Simulation summary

Calculations on trigonal Ru₄Cu₅Al₃ (space group No. 156) with r2SCAN+rVV10 yield a DOS within ~0.4 eV of EF of 0.627 states/eV per atom. With r2SCAN, we obtain for GdFeO3-type lanthanum titanium trioxide a DOS within ~0.4 eV of EF of 0.481 states/eV per atom.